r²SCAN+U run on zinc nickel oxide Zn₂NiO₃ [P3̄m1] finished: gain of a non-collinear order over the lowest collinear one = 1.3 meV per magnetic atom, gain of a non-collinear order with the crystal held = 1.2 meV per magnetic atom, gain of a non-coplanar order over the lowest flat or collinear one = 0.0 meV per magnetic atom, gain of the lowest order found, collinear or not, over the try's own = 1.3 meV per magnetic atom, angle between the nearest spins that lie on no one line = 60 °, net moment per magnetic atom with spins free to turn = 0.00 μB